Simulation summary

formula & symmetry & functional & result \\
\hline
In3Ga8Sn3 & Immm, No. 71 & r²SCAN & Ga 4p orbital occupancy per atom 2.0; barycentre of the filled part of the Ga 4p band referenced to the Fermi energy -4.04 eV; Sn 5s orbital occupancy per atom 1.5; barycentre of the filled part of the Sn 5s band referenced to the Fermi energy -6.54 eV; Sn 5p orbital occupancy per atom 2.3; barycentre of the filled part of the Sn 5p band referenced to the Fermi energy -3.37 eV \\
Ag8TeSe2 & Cm, No. 8 & r²SCAN & Ag 4d orbital occupancy per atom 9.9; barycentre of the filled part of the Ag 4d band referenced to the Fermi energy -4.57 eV; Te 5s orbital occupancy per atom 1.9; barycentre of the filled part of the Te 5s band referenced to the Fermi energy -11.86 eV; Te 5p orbital occupancy per atom 4.7; barycentre of the filled part of the Te 5p band referenced to the Fermi energy -3.48 eV \\
Hf3Rh2Zn3 & P-62m, No. 189 & r²SCAN & Hf 5d orbital occupancy per atom 3.2; barycentre of the filled part of the Hf 5d band referenced to the Fermi energy -2.62 eV; Rh 4d orbital occupancy per atom 8.3; barycentre of the filled part of the Rh 4d band referenced to the Fermi energy -3.39 eV; Zn 3d orbital occupancy per atom 9.9; barycentre of the filled part of the Zn 3d band referenced to the Fermi energy -7.34 eV \\
C12H18BrN4O3Re & P-1, No. 2 & r2SCAN+rVV10 & C 2p orbital occupancy per atom 2.7; C 2p-band center vs. VBM (occupied states) -5.17 eV; O 2p orbital occupancy per atom 4.5; O 2p-band center vs. VBM (occupied states) -5.58 eV; Br 4p orbital occupancy per atom 5.7; Br 4p-band center vs. VBM (occupied states) -0.44 eV \\
C14H20CuN10O8 & P-1, No. 2 & r2SCAN+rVV10 & N 2p orbital occupancy per atom 2.9; N 2p-band center vs. VBM (occupied states) -5.55 eV; H 1s orbital occupancy per atom 0.6; H 1s-band center vs. VBM (occupied states) -6.41 eV \\
LaIrI & P-3m1 & r2SCAN+rVV10 & La 5d orbital occupancy per atom 1.9; barycentre of the filled part of the La 5d band referenced to the Fermi energy -3.14 eV; La 4f orbital occupancy per atom 0.2; barycentre of the filled part of the La 4f band referenced to the Fermi energy -2.13 eV; Ir 5d orbital occupancy per atom 8.0; barycentre of the filled part of the Ir 5d band referenced to the Fermi energy -2.80 eV \\
zinc selenate & Cmcm, No. 63 & r²SCAN & Zn 3d orbital occupancy per atom 9.9; Zn 3d-band center vs. VBM (occupied states) -4.06 eV; Se 4p orbital occupancy per atom 1.4; Se 4p-band center vs. VBM (occupied states) -5.78 eV; O 2p orbital occupancy per atom 5.0; O 2p-band center vs. VBM (occupied states) -2.75 eV \\
LuAu2In & Fm-3m & r²SCAN & In 5s orbital occupancy per atom 1.2; barycentre of the filled part of the In 5s band referenced to the Fermi energy -6.14 eV; In 5p orbital occupancy per atom 2.5; barycentre of the filled part of the In 5p band referenced to the Fermi energy -3.40 eV \\